Task: estimate the r²SCAN+rVV10 result for molybdenum diselenide (0001) (P63/mmc) with a sodium yttrium sulfide (10-14) (R-3m) overlayer.
Answer: work of separation per unit area 0.329 J/m^2, minimum interfacial distance 3.52 angstrom and interface dipole barrier -0.0650 eV

Q: What does r²SCAN+rVV10 give for SiC2N4(110) (Pn-3m) with a magnesium fluoride (110) (P42/mnm) overlayer?
A: The work of separation per unit area is 0.14 J/m^2, the minimum interfacial distance is 2.19 angstrom and the interface dipole barrier is 2.38 eV.

Task: estimate the r²SCAN+rVV10 result for magnesium fluoride (101) (P42/mnm) with an iron(110) (Im-3m) overlayer, fit 2 (remark: this method failed a lab check: work of separation).
Answer: work of separation per unit area 0.778 J/m^2

Task: estimate the r²SCAN+rVV10 result for Pm-3m YPd3(110) on Pca21 HfO2(110) (remark: this method failed a lab check: work of separation).
Answer: work of separation per unit area 1.71 J/m^2

Task: estimate the r²SCAN+rVV10 result for Fm-3m TiC(100) on I4/mmm TaNi2(001).
Answer: work of separation per unit area 4.73 J/m^2, minimum interfacial distance 1.86 angstrom and contact potential difference Φ(TiC) − Φ(TaNi2) -0.64 eV

Task: estimate the r²SCAN+rVV10 result for magnesium molybdate (110) (C2/m) with a gold(110) (Fm-3m) overlayer (remark: this method failed a lab check: work of separation).
Answer: work of separation per unit area 0.524 J/m^2

Task: estimate the r²SCAN+rVV10 result for ruthenium monosilicide (100) (P213) with a LaMg3(100) (Fm-3m) overlayer (remark: this method failed a lab check: work of separation).
Answer: work of separation per unit area 2.74 J/m^2

Task: estimate the r²SCAN+rVV10 result for copper indium sulfide (110) (I-42d) with a dicopper tin trisulfide (010) (Cc) overlayer.
Answer: work of separation per unit area 1.32 J/m^2, minimum interfacial distance 2.27 angstrom and interface dipole barrier 0.289 eV

Q: What does r²SCAN+rVV10 give for zinc metasilicate (100) (C2/c) with a rhenium(10-10) (P63/mmc) overlayer (remark: this method failed a lab check: work of separation)?
A: The work of separation per unit area is 1.60 J/m^2.

Q: What does r²SCAN+rVV10 give for molybdenum trioxide (100) (Pnma) with a SrTl(110) (Pm-3m) overlayer (remark: this method failed a lab check: work of separation)?
A: The work of separation per unit area is 2.37 J/m^2.

Task: estimate the r²SCAN+rVV10 result for I-42d ZnGeP2(110) on R-3m NaTmS2(10-14).
Answer: work of separation per unit area 0.64 J/m^2, minimum interfacial distance 2.37 angstrom and interface dipole barrier 1.19 eV

Q: What does r²SCAN+rVV10 give for cadmium chloride (0001) (R-3m) with a LaZn5(10-10) (P6/mmm) overlayer (remark: this method failed a lab check: work of separation)?
A: The work of separation per unit area is 0.994 J/m^2.

Q: What does r²SCAN+rVV10 give for CuBS2(101) (I-42d) with a Hf3AlN(021) (Cmcm) overlayer (remark: this method failed a lab check: work of separation)?
A: The work of separation per unit area is 2.56 J/m^2.

Task: estimate the r²SCAN+rVV10 result for titanium disilicide (010) (Cmcm) with a tantalum nitride (11-20) (P-6m2) overlayer.
Answer: work of separation per unit area 3.60 J/m^2, minimum interfacial distance 1.81 angstrom and contact potential difference Φ(TaN) − Φ(TiSi2) 0.81 eV

Task: estimate the r²SCAN+rVV10 result for aluminum antimonide (110) (F-43m) with a TaRuSb(110) (F-43m) overlayer.
Answer: work of separation per unit area 2.29 J/m^2, minimum interfacial distance 2.67 angstrom and interface dipole barrier 0.20 eV

Q: What does r²SCAN+rVV10 give for AgCu2PS4(010) (Pmn21) with a LaRh(010) (Cmcm) overlayer (remark: this method failed a lab check: work of separation)?
A: The work of separation per unit area is 1.98 J/m^2.